{"formula": "NiPdFe", "sg": "Imm2, no. 44", "xc": "PBEsol", "cell volume [Å³]": 73.39, "number of formula units Z": 2, "volume per atom [Å³]": 12.23}
{"formula": "MoNdBa₂O₆", "sg": "C2/m, no. 12", "xc": "r2SCAN+U", "unit-cell volume (20 atoms) [Å³]": 313.6, "volume per atom [Å³]": 15.68}
{"formula": "Ca3AlGa2Si2TaO14", "sg": "C2", "xc": "SevenNet-0 (machine-learned potential)", "unit cell volume (Z = 2) [Å³]": 581.4}
{"formula": "orthorhombic calcium zirconate", "xc": "PBE", "volume of the unit cell (20 atoms) [Å³]": 262.8}
{"formula": "InGaO3", "sg": "R-3", "xc": "SevenNet-0+D3(BJ) (machine-learned potential)", "unit cell volume (hexagonal axes) [Å³]": 341.8, "number of atoms in the cell": 30, "volume per atom [Å³]": 11.39}
{"formula": "CdAuCsSe₂", "sg": "Cmme, no. 67", "xc": "SevenNet-0 (machine-learned potential)", "cell volume V (20 atoms) [Å³]": 666.9, "volume per atom [Å³]": 33.35}
{"formula": "Mo₄TiNb₂", "sg": "R3m, no. 160", "xc": "SevenNet-l3i5 (machine-learned potential)", "cell volume (hexagonal axes) [Å³]": 347.4, "number of atoms in the cell": 21}
{"formula": "Sr₂O₂F₂", "sg": "C2/m, no. 12", "xc": "HSE06+D3", "conventional cell volume [Å³]": 183.8, "number of formula units Z": 2}
{"formula": "In₂Te", "sg": "P3̄m1, no. 164", "xc": "r2SCAN+rVV10", "unit cell volume [Å³]": 90.84, "number of atoms in the cell": 3}
{"formula": "vacancy-ordered double perovskite cesium tellurium bromide", "sg": "Fm3̄m, no. 225", "xc": "rVV10", "cell volume V [Å³]": 1299, "number of formula units Z": 4}
{"formula": "BiVO₄ (BVO)", "sg": "P4/nbm, no. 125", "xc": "PBEsol", "unit-cell volume (Z = 2) [Å³]": 149.6}
{"formula": "Hf₂Sr₂Te₅Se", "sg": "Pmc2₁, no. 26", "xc": "r2SCAN+rVV10", "unit cell volume [Å³]": 614.4, "number of atoms in the cell": 20}
{"formula": "ScSe₃", "sg": "P3̄1m, no. 162", "xc": "rev-vdW-DF2", "cell volume (Z = 2) [Å³]": 263.8}
{"formula": "Th₈GeSi₇", "sg": "Cm, no. 8", "xc": "r²SCAN", "volume of the unit cell [Å³]": 786.2, "number of formula units Z": 2}
{"formula": "GaSr₃O", "sg": "Pm3̄m, no. 221", "xc": "OFR2", "cell volume [Å³]": 131.6, "number of formula units Z": 1, "volume per atom [Å³]": 26.31}
{"formula": "SnSi₇", "sg": "P4̄3m, no. 215", "xc": "LDA", "volume of the unit cell [Å³]": 169.6, "number of formula units Z": 1}
{"formula": "GaAl₃Se₂S₂Te₂", "sg": "P1, no. 1", "xc": "SevenNet-0 (machine-learned potential)", "volume of the unit cell [Å³]": 284.8, "number of formula units Z": 1}
{"formula": "CdCo₂ZrHf", "sg": "C2, no. 5", "xc": "HSE06", "cell volume [Å³]": 165.0, "number of formula units Z": 2, "volume per atom [Å³]": 16.50}
{"formula": "RhRuBa₂Si₂", "sg": "P4̄m2, no. 115", "xc": "r²SCAN", "remark": "doubtful: it relaxed to a cell whose proportions differ from the given one's by over 8%", "unit cell volume (Z = 1) [Å³]": 173.7}
{"formula": "YLaO₂Te", "sg": "I4mm, no. 107", "xc": "SevenNet-l3i5 (machine-learned potential)", "cell volume (10 atoms) [Å³]": 211.1}
{"formula": "CoCaS₂O₈", "sg": "C2/m, no. 12", "xc": "MACE-MPA-0 (machine-learned potential)", "unit cell volume (24 atoms) [Å³]": 312.0}
{"formula": "V4O4(PO4)F", "sg": "P4/n", "xc": "r2SCAN+U", "conventional cell volume (Z = 2) [Å³]": 339.6, "volume per atom [Å³]": 12.13}
{"formula": "Bi₂CuLa", "sg": "P4/nmm, no. 129", "xc": "r2SCAN+rVV10", "unit cell volume [Å³]": 211.0, "number of atoms in the cell": 8}
{"formula": "fluorite-type magnesium fluoride", "xc": "MACE-MPA-0 (machine-learned potential)", "conventional cell volume [Å³]": 122.7, "number of atoms in the cell": 12, "volume per atom [Å³]": 10.23}